Formula, Symmetry, Functional, Convex hull distance ΔE_hull [meV per atom], Crystal binding energy relative to isolated atoms [eV/atom], DOS(E_F) [per eV per atom], Bare linear specific-heat coefficient γ_b [mJ/(mol K²)], Calculated density [g/cc], E_form (SOC) [eV/atom]
monoclinic Pd3IrTe8, C2/m, r2SCAN+rVV10, 2, 3.76, 0.31, 8.8, 8.64, -0.342